Calculated properties

formula; symmetry; theory; result
intermetallic SrMg6Zn4; P-6m2, No. 187; PET-OMAD-S (machine-learned potential); volume of the conventional unit cell (Z = 1) 229.9 Å³
Nb3C (niobium carbide); Cmcm, No. 63; r2SCAN meta-GGA; "volume of the conventional unit cell 231.6 Å³; number of formula units Z 4; volume per atom 14.47 Å³"